With r²SCAN, we obtain for PrCuSe2 (space group P21/c) a field gradient Vzz (Cu) of 1.41 ×10²¹ V/m², a field gradient's asymmetry (Cu) of 0.47, a quadrupole coupling size (Cu) of 7.49 MHz and a highest NQR line (Cu) of 3.88 MHz.

With r2SCAN+rVV10, we obtain for amorphous Si0.6Ba0.4O1.6 (remark: a learned potential made the glass) a harmonic heat capacity (500 K) of 0.556 J/(g K) and a harmonic heat capacity (600 K) of 0.584 J/(g K).

With r²SCAN, we obtain for hexagonal C2 Ge1 Si1 Ta4 (space group #187) a resistivity times mean free path along worst axis of 16.6 ×10⁻¹⁶ Ω m².

With r²SCAN, we obtain for tetragonal Ge2 Pd2 Y1 (space group #129) a colour CIELAB (L*) of 76, a colour CIELAB (a*) of 7, a colour CIELAB (b*) of 11 and a colour CIELAB (C*) of 13.

Calculations on calcium molybdate (101) (I41/a) with a ZrNi3 (10-11) (P63/mmc) overlayer with r2SCAN+rVV10 yield a shortest distance across of 2.01 Å and an interface dipole of 1.24 eV.

Calculations on orthorhombic In1 N7 P4 (space group #31) with r²SCAN yield a mean electron mass of 0.92 m_e.

Calculations on orthorhombic ordered Ba0.25Ca0.75Se (space group #65) with r²SCAN yield a computed smallest direct gap of 2.397 eV.

Calculations on monoclinic Co1 Ge2 Tm2 (space group #12) with r²SCAN yield a field gradient Vzz (Co) of 4.48 ×10²¹ V/m², a field gradient's asymmetry (Co) of 0.62, a quadrupole coupling size (Co) of 45.5 MHz and a highest NQR line (Co) of 9.35 MHz.

With r²SCAN, we obtain for the O–F complex (O_C–F_i) in 4H-silicon carbide a binding energy (positive if they attract) (O_C(+2) + F_i(-1) → O_C–F_i(+1)) of 2.99 eV and a binding energy (positive if they attract) (O_C(+1) + F_i(-1) → O_C–F_i(0)) of 2.29 eV.

With GGA-PBEsol, we obtain for M'-yttrium tantalate (under +1.5% shear between [010] and [100]) a lowest optical phonon at the zone centre (negative if imaginary) of 118.5 cm⁻¹.

With r2SCAN+rVV10, we obtain for orthorhombic Li1 Pa1 Se4 Ti1 (space group #74) an energy of formation of -1.47 eV/atom.

Calculations on triclinic Y2Te3 (yttrium sesquitelluride) (space group #2) with r2SCAN+rVV10 yield an electron mass (at 9° from the normal to the bc plane) of 0.39 m_e, an electron mass (at 2° from b) of 0.54 m_e and an electron mass (normal to the ab plane) of 11 m_e.

With r²SCAN, we obtain for orthorhombic Sr(ClO3)2 (strontium chlorate) (space group #43) a computed least direct gap of 5.98 eV.

Calculations on cubic F6 Ge1 Zr1 (space group #225) with r²SCAN yield a bulk modulus of 64 GPa.

With r2SCAN+rVV10, we obtain for elpasolite Cs2LiGdBr6 a magnetisation of 0.24 T.

With HSE, we obtain for LiAg2IBr6 (space group P1) a computed band gap of 1.40 eV.